Computed values

Task: estimate the r²SCAN result for tetragonal Sc-Ni-Ir compound Sc5Ni4Ir (P4/mmm, #123).
Answer: modulus of elasticity in shear 54.7 GPa, Young's modulus of elasticity 143 GPa, Poisson's ratio ν 0.31, density ρ 6.85 g cm⁻³, inverse volume compressibility 127 GPa and universal anisotropy factor AU 0.01

Task: estimate the PBEsol result for neutral antisite Rh on the Sc sublattice (RhSc) (8-fold site) in rhombohedral Sc-Rh-Cu compound Sc3Rh4Cu (R-3m, #166) (32-atom supercell).
Answer: DOS near EF (about ±0.4 eV) 0.654 states/eV per atom

Q: What does r2SCAN with HSE06 band edges give for Sn vacancy in MgBeSn2P4 (I-4) (site 2d at 0 0.5 0.75) (remark: further charges may be stable)?
A: The ZPL (e⁻ capture at q = +1) is 1.65 eV, the structural relaxation energy after a defect of charge +1 captures an electron is 0.32 eV, the luminescence peak if a centre of charge +1 captures an electron radiatively is 1.33 eV and the free-to-bound emission linewidth at room temperature (electron capture in charge state +1) is 0.32 eV.

Task: estimate the HSE06 result for a Ti substitutional on Li (TiLi) in ferroelectric LN (remark: further charges may be stable).
Answer: zero-phonon line for hole capture in charge state +2 3.77 eV, relaxation energy E_rel (hole capture, initial charge +2) 1.11 eV, mean phonon energy of the q → q + 1 hole-capture transition with q = +2 78 meV, lower-bound Huang-Rhys factor for capture of a hole by the defect with charge +2 14.2, classical hole capture barrier from the configuration coordinate diagram (initial charge +2) 1.59 eV and vertical emission energy for radiative hole capture by the +2 state 2.66 eV

Q: What does r2SCAN shifted to the HSE06 gap give for triclinic NaGdP2S6 (P-1, #2)?
A: The refractive index at 589 nm in a direction 47° from the b axis is 2.24, the real part of the refractive index at 589 nm with the electric field 38° off the a axis is 2.33 and the principal index of refraction at λ = 589 nm with vibration direction 36° from c is 2.46.

Q: What does r2SCAN+rVV10 give for amorphous Al0.67Hf0.17La0.16O0.76N0.55 (remark: a learned potential made the glass)?
A: The Cahill-Pohl minimum thermal conductivity at room temperature is 1.1 W/m-K, the Cahill-Pohl lower limit to the thermal conductivity at high T is 1.3 W/m-K, the longitudinal acoustic velocity is 6.18 km s⁻¹ and the transverse elastic wave velocity is 3.28 km s⁻¹.

Task: estimate the r²SCAN result for monoclinic Ni-Pd-Bi compound NiPd2Bi4 (C2/m, #12).
Answer: D(EF) with spin-orbit interaction 0.50 per eV per atom

Q: What does r2SCAN+SOC give for hexagonal Nb-Fe-Al compound Nb2Fe3Al (P63/mmc, #194)?
A: The Nb orbital magnetic moment (spin quantization axis along a) is -0.007 μB.

Task: estimate the r²SCAN result for the (011) surface of BaSrAg2 (Amm2) (ending in Sr over Ag).
Answer: work function φ 2.44 eV

Q: What does HSE06 give for monoclinic CrMoF5 (chromium molybdenum fluoride) (P21/c, #14)?
A: The theoretical min. direct gap is 3.98 eV.

Q: What does PET-OMat, harmonic, on a structure that the potential relaxed and DFT didn't give for Lu2RuO5 (C2/m)?
A: The lowest Γ-point optical phonon frequency from a machine-learned potential (negative if imaginary) is 100 cm^-1, the highest zone-centre mode wavenumber from an ML force field neglecting LO/TO splitting is 697 cm^-1, the minimum phonon frequency over cell-doubling q-points with a machine-learned interatomic potential (negative values denote imaginary frequencies) is 50 cm^-1, the imaginary soft-mode frequency from an ML potential (most negative value, 0 if none) is 0 cm^-1, the phonon ω_max (MLIP) is 705 cm^-1 and the mean phonon frequency ⟨ω⟩ (MLIP) is 332 cm^-1.

Task: estimate the r²SCAN result for the (110) surface of Ni2MnGa (Fm-3m) (ending in Ni2MnGa over Ni2MnGa).
Answer: atom-projected moment m of the Ni atoms closest to the surface 0.49 μB and atom-projected moment m of the Mn atoms closest to the surface 4.01 μB